DFT results

We ran DFT (r2SCAN) on GdY(PO4)2 [I-4m2] and found that its unit-cell volume (Z = 2) is 292.6 Å³. We ran DFT (PBE) on Ba2SrIrO6 [Fm-3m] (remark: not the ground state) and found that its conventional cell volume (40 atoms) is 652.9 Å³. We ran DFT (r2SCAN) on Ru2SiB2 [Cmmm] and found that its volume of the conventional unit cell is 102.4 Å³ and its number of formula units Z is 2. We ran PET-OMat-S (machine-learned potential) on Cd3Hg2S5 [Imm2] and found that its volume of the unit cell is 529.4 Å³, its number of formula units Z is 2 and its volume per atom is 26.47 Å³. When K2Sr(SO4)2 [R-3m] is calculated with DFT (r2SCAN), the cell volume V (hexagonal axes, Z = 3) is 537.0 Å³. We ran r²SCAN-L on Al2S3 [R-3] and found that its unit cell volume (hexagonal axes, 30 atoms) is 523.7 Å³. We ran HSEsol on SrTa2O6 [P-31m] and found that its conventional cell volume (Z = 1) is 127.0 Å³ and its volume per atom is 14.11 Å³. We ran HSE06+D3(BJ) on POBr [P4/nmm] and found that its volume of the conventional unit cell (6 atoms) is 92.13 Å³ and its volume per atom is 15.36 Å³. When Sc2GeTe4 [C2/m] is calculated with DFT (r2SCAN), the conventional cell volume (14 atoms) is 420.7 Å³. When Ni2CuIn [Fm-3m] is calculated with SevenNet-0 (machine-learned potential), the unit cell volume is 212.3 Å³ and the number of atoms in the cell is 16. When MoNi4P [Pmma] is calculated with DFT (r2SCAN), the cell volume V (24 atoms) is 271.4 Å³ and the volume per atom is 11.31 Å³. When CrRu2Si [R-3m] is calculated with SevenNet-l3i5 (machine-learned potential), the unit-cell volume (hexagonal axes, Z = 3) is 156.4 Å³ and the volume per atom is 13.03 Å³. When Pb2SnS2Te [P-3m1] is calculated with DFT (r2SCAN), the cell volume (6 atoms) is 170.7 Å³. We ran OFR2 on TiFeSi2 [Fm-3m] and found that its conventional cell volume is 200.4 Å³ and its number of atoms in the cell is 16. When MoPt2Se3Te3 [P3m1] is calculated with rev-vdW-DF2, the unit cell volume is 209.4 Å³ and the number of atoms in the cell is 9. We ran PBE+D3(BJ) on Sb2SeTe2 [R3m] and found that its unit cell volume (hexagonal axes, 15 atoms) is 443.0 Å³ and its volume per atom is 29.53 Å³. When ScIrSn4 [P4/nbm] is calculated with DFT (r2SCAN), the volume of the conventional unit cell is 267.7 Å³, the number of atoms in the cell is 12 and the volume per atom is 22.31 Å³. We ran DFT (PBE) on Na2TaNbO6 [R3] and found that its unit cell volume (hexagonal axes) is 368.3 Å³, its number of atoms in the cell is 30 and its volume per atom is 12.28 Å³. When NiAs-type NiS is calculated with DFT (PBEsol), the unit cell volume (Z = 2) is 50.98 Å³. We ran DFT (PBE) on Sr2ZrHfO6 [P4/mmm] and found that its volume of the conventional unit cell (10 atoms) is 143.6 Å³. When PtZnIn [F-43m] is calculated with DFT (r2SCAN), the volume of the conventional unit cell is 235.2 Å³ and the number of formula units Z is 4. We ran EAM (force field) on TaAl2 [P6_222] and found that its cell volume V (9 atoms) is 156.9 Å³. We ran hybrid DFT (HSE06) on kesterite-type Ag2ZnGeS4 and found that its cell volume (16 atoms) is 348.6 Å³ and its volume per atom is 21.79 Å³. When SiP [R3m] is calculated with rVV10 (remark: doubtful: it relaxed to a cell whose proportions differ from the given one's by over 8%), the volume of the unit cell (hexagonal axes, 12 atoms) is 251.8 Å³. We ran DFT (r2SCAN) on Nb3Ge2N2 [P-6m2] and found that its conventional cell volume is 94.78 Å³ and its number of formula units Z is 1. When SnSi2CGe2 [P3m1] is calculated with rev-vdW-DF2, the unit cell volume (6 atoms) is 110.4 Å³. When YRuGa3 [Pm-3m] is calculated with r²SCAN+rVV10, the volume of the conventional unit cell (Z = 3) is 257.9 Å³. When Al2B2N3Sb [Amm2] is calculated with DFT (PBE), the unit cell volume (16 atoms) is 234.3 Å³. When RbLiMoO4 [P31c] is calculated with DFT (r2SCAN), the unit-cell volume (14 atoms) is 251.1 Å³ and the volume per atom is 17.93 Å³. We ran DFT (r2SCAN) on Na2Ni3S4 [Immm] and found that its unit cell volume (Z = 2) is 295.0 Å³. We ran DFT (LDA) on Ti2N2O [Cmc2_1] and found that its volume of the unit cell (Z = 4) is 316.5 Å³. When Co2MnGe [Fm-3m] is calculated with MS2, the unit cell volume is 182.2 Å³, the number of atoms in the cell is 16 and the volume per atom is 11.39 Å³.